Crystal; Symmetry; Theory; Result
AlN₂Y; P4/mmm, no. 123; AM05; volume of the unit cell (Z = 1) 47.99 Å³
GeO₈Si₂Zr; P1, no. 1; rigid-ion Morse (force field); volume of the unit cell (24 atoms) 372.4 Å³
CeP₂S₇Tl₂; P2₁/c, no. 14; PBEsol; volume of the unit cell (Z = 4) 1186 Å³
TiAg3Al8; C222; PBEsol; volume of the unit cell (24 atoms) 420.4 Å³
Ba2H2BrI; P4mm; PET-MAD-S 1.6+D3(BJ) (machine-learned potential); "volume of the unit cell (Z = 1) 161.1 Å³; volume per atom 26.85 Å³"
BaSrPtZn; R3m; r2SCAN; "volume of the unit cell (hexagonal axes) 424.8 Å³; number of formula units Z 3"
AuGaTi; P6̄m2, no. 187; AM05; volume of the unit cell (6 atoms) 96.68 Å³
CoRuSi₂; P2₁, no. 4; PBEsol; "volume of the unit cell 94.98 Å³; number of atoms in the cell 8"